{"formula": "C₁₂H₁₂Cl₄N₂Ni", "sg": "P1̄, #2", "xc": "PET-OMat-S+D3(BJ) (machine-learned potential)", "lowest zone-centre optic mode frequency (negative when imaginary) [cm-1]": 68.34}
{"formula": "SrCaPd2Zn", "sg": "Imm2", "xc": "HSE06", "lowest zone-centre optic mode frequency (negative when imaginary) [cm-1]": 86.20}
{"formula": "Ti₂B", "sg": "R3m, #160", "xc": "MS-B86bl", "theoretical E_gap [eV]": 0.00}
{"formula": "Ni₂SnTe₂", "sg": "P6₃/mmc, #194", "xc": "r2SCAN+rVV10", "electric field gradient (EFG) V_zz at nickel nuclei [×10²¹ V/m²]": -1.80, "quadrupole asymmetry parameter for nickel": 0.00, "absolute value of eQV_zz/h at the nickel nucleus [MHz]": 7.06, "highest-frequency Ni NQR line [MHz]": 3.53, "electric field gradient (EFG) V_zz at tin nuclei [×10²¹ V/m²]": 14.5, "quadrupole asymmetry parameter for tin": 0.00}
{"formula": "Sc₂NiAs", "sg": "Amm2, #38", "xc": "r²SCAN", "G [GPa]": 65.6, "elastic modulus [GPa]": 164, "Poisson's ratio": 0.25, "mass per unit volume [g/cm³]": 5.26, "bulk modulus (K) [GPa]": 110, "universal anisotropy index A^U": 0.22}
{"formula": "Ba₂YAlS₅", "sg": "Cmc2₁, #36", "xc": "r2SCAN+rVV10 and r2SCAN", "single-crystal elastic constant C11 [GPa]": 105, "single-crystal elastic constant C12 [GPa]": 30.1, "single-crystal elastic constant C13 [GPa]": 34.0, "single-crystal elastic constant C22 [GPa]": 62.1, "single-crystal elastic constant C23 [GPa]": 36.5, "single-crystal elastic constant C33 [GPa]": 64.5}
{"formula": "Ta₂Nb₃W", "sg": "Cmmm, #65", "xc": "r²SCAN", "bulk modulus B_0 [GPa]": 203}
{"formula": "RbMn(CN)₃", "sg": "P2₁/c, #14", "xc": "r²SCAN", "magnetic Curie temperature [K]": 97, "mean-field critical temperature [K]": 141, "magnon bandwidth [meV]": 85, "spin wave stiffness D [meV Å²]": 171, "micromagnetic exchange constant [pJ/m]": 1.0}
{"formula": "Zr₂Ir₃In₂", "sg": "R3̄m, #166", "xc": "r²SCAN", "average partial charge on zirconium by Bader partitioning [e]": 1.77, "average partial charge on iridium by Bader partitioning [e]": -1.51, "average partial charge on indium by Bader partitioning [e]": 0.50}
{"formula": "alpha-quartz GeO₂", "sg": "P3₁21, #152", "case": "(Al_Ge + Si_Ge) complex", "xc": "r²SCAN", "binding energy (Al_Ge• + Si_Ge× ⇌ (Al_Ge–Si_Ge)•, > 0 is attractive) [eV]": 0.08, "binding energy (Al_Ge× + Si_Ge× ⇌ (Al_Ge–Si_Ge)×, > 0 is attractive) [eV]": 0.06, "binding energy (Al_Ge′ + Si_Ge× ⇌ (Al_Ge–Si_Ge)′, > 0 is attractive) [eV]": 0.02}
{"formula": "Zn₄V₂O₉(001) surface", "sg": "P2₁, #4", "case": "2 O (out of 3 O) termination above O, V, a half layer of V, O, ZnO, O (out of 3 O) and 2 O", "xc": "r²SCAN", "displacement of surface oxygen atoms away from the middle of the slab [angstrom]": 0.09}
{"formula": "Sc₆Co₂Ge", "sg": "Immm, #71", "xc": "r²SCAN", "bulk modulus B_0 [GPa]": 85}